First-principles data

At the DFT-r2SCAN level, Ba₆Ni₂₅S₂₇ (Pm3̄m) shows a free-carrier plasma frequency of 1.28 eV, a root-mean-square Fermi velocity of 1.22 ×10⁵ m/s, a figure of merit ρ0λ of 41.4 ×10⁻¹⁶ Ω m² and a degree of transport spin polarisation of -28 %. According to DFT-r2SCAN, Ba₄AgIn₃ (P4/mmm) has a free-carrier plasma frequency of 2.73 eV, a root-mean-square Fermi velocity of 3.81 ×10⁵ m/s, a figure of merit ρ0λ of 28.3 ×10⁻¹⁶ Ω m², a minimum unscreened plasma frequency of 2.29 eV, a plasma frequency along the direction where it is highest of 2.92 eV and a ρλ product along the best axis of 23.9 ×10⁻¹⁶ Ω m². According to DFT-r2SCAN, Zr₁₂Co₆In (Im3̄) has a free-carrier plasma frequency of 2.00 eV, a root-mean-square Fermi velocity of 1.58 ×10⁵ m/s and a figure of merit ρ0λ of 22.3 ×10⁻¹⁶ Ω m². According to DFT-r2SCAN, Mn2Pd6B (Fm-3m) has a free-carrier plasma frequency of 4.59 eV, a root-mean-square Fermi velocity of 7.98 ×10⁵ m/s, a figure of merit ρ0λ of 19.3 ×10⁻¹⁶ Ω m² and a degree of transport spin polarisation of 60 %. According to DFT-r2SCAN, CaAg3 (P63/mmc) has a free-carrier plasma frequency of 6.07 eV, a root-mean-square Fermi velocity of 8.96 ×10⁵ m/s, a figure of merit ρ0λ of 12.3 ×10⁻¹⁶ Ω m², a minimum unscreened plasma frequency of 5.88 eV, a plasma frequency along the direction where it is highest of 6.43 eV and a ρλ product along the best axis of 10.9 ×10⁻¹⁶ Ω m². At the DFT-r2SCAN level, Pt₂AuIn (P4/mmm) shows a free-carrier plasma frequency of 3.33 eV, a root-mean-square Fermi velocity of 6.27 ×10⁵ m/s, a figure of merit ρ0λ of 29.3 ×10⁻¹⁶ Ω m², a minimum unscreened plasma frequency of 3.10 eV, a plasma frequency along the direction where it is highest of 3.74 eV and a ρλ product along the best axis of 26.1 ×10⁻¹⁶ Ω m². According to DFT-r2SCAN, CrMn2Fe (P4/mmm) has a free-carrier plasma frequency of 3.52 eV, a root-mean-square Fermi velocity of 3.51 ×10⁵ m/s, a figure of merit ρ0λ of 14.7 ×10⁻¹⁶ Ω m², a minimum unscreened plasma frequency of 3.08 eV, a plasma frequency along the direction where it is highest of 4.27 eV and a ρλ product along the best axis of 10.7 ×10⁻¹⁶ Ω m². According to DFT-r2SCAN, Co10AlB3 (Fm-3m) has a free-carrier plasma frequency of 2.49 eV, a root-mean-square Fermi velocity of 1.60 ×10⁵ m/s, a figure of merit ρ0λ of 18.7 ×10⁻¹⁶ Ω m² and a degree of transport spin polarisation of 67 %. According to DFT-r2SCAN, Re3As7 (Im-3m) has a free-carrier plasma frequency of 1.69 eV, a root-mean-square Fermi velocity of 1.72 ×10⁵ m/s and a figure of merit ρ0λ of 33.5 ×10⁻¹⁶ Ω m². At the DFT-r2SCAN level, Mg₁₄AgAl (P4/mmm) shows a free-carrier plasma frequency of 6.52 eV, a root-mean-square Fermi velocity of 9.60 ×10⁵ m/s, a figure of merit ρ0λ of 11.6 ×10⁻¹⁶ Ω m², a minimum unscreened plasma frequency of 6.36 eV, a plasma frequency along the direction where it is highest of 6.82 eV and a ρλ product along the best axis of 10.8 ×10⁻¹⁶ Ω m². According to DFT-r2SCAN, ZrPt9In2 (P4/mmm) has a free-carrier plasma frequency of 3.58 eV, a root-mean-square Fermi velocity of 3.73 ×10⁵ m/s, a figure of merit ρ0λ of 16.0 ×10⁻¹⁶ Ω m², a minimum unscreened plasma frequency of 3.44 eV, a plasma frequency along the direction where it is highest of 3.65 eV and a ρλ product along the best axis of 15.1 ×10⁻¹⁶ Ω m². According to DFT-r2SCAN, Ba₃Cu₂Ge₄ (C2/m) has a free-carrier plasma frequency of 2.70 eV, a root-mean-square Fermi velocity of 3.21 ×10⁵ m/s, a figure of merit ρ0λ of 26.9 ×10⁻¹⁶ Ω m², a minimum unscreened plasma frequency of 1.56 eV, a plasma frequency along the direction where it is highest of 3.22 eV and a ρλ product along the best axis of 20.5 ×10⁻¹⁶ Ω m².